{"compound": "NdGa2Al2", "space_group": "I4/mmm", "method": "r2SCAN meta-GGA", "rms displacement along one axis at 298 K (Nd) [Å]": 0.092, "rms displacement along one axis at 298 K (Ga) [Å]": 0.094, "rms displacement along one axis at 298 K (Al) [Å]": 0.098}
{"compound": "hcp hafnium", "method": "r2SCAN meta-GGA", "rms displacement along one axis at 298 K (Hf) [Å]": 0.072}